Simulation summary

## Ag2KPSe4 [#121]
DFT-HSE06 results
cell volume V (Z = 2): 425.7 Å³

## As2Ga3P [#12]
DFT-PBEsol results
cell volume V: 214.9 Å³
number of formula units Z: 2

## Nb3CN2 [P-6m2]
PET-OMat-S (machine-learned potential) results
cell volume V: 67.99 Å³
number of atoms in the cell: 6

## HfN4Sc3 [#221]
DFT-r2SCAN results
cell volume V: 90.90 Å³
number of atoms in the cell: 8